r2SCAN gives LiTlPdF6 (P4_2nm) an electron effective mass in the ab plane of 0.75 m₀ and an electron effective mass along [001] of 0.70 m₀.
HSE06 predicts that Mn on Sc's site in YSc3Se6 (P21/m) (site 2e at 0.71 0.25 0.98) has an ε(1+/0) − Ev of 0.00 eV, an Ec − ε(1+/0) of 1.17 eV, an ε(0/1-) − Ev of 0.32 eV and an Ec − ε(0/1-) of 0.85 eV.
r2SCAN+rVV10 predicts that Ta2OCl8 (C2/m) has an average volume per atom of 30 Å3/atom.
r2SCAN predicts that the (221) facet of HgCdSeS (Cc) has a surface energy γ of 0.3 J m-2.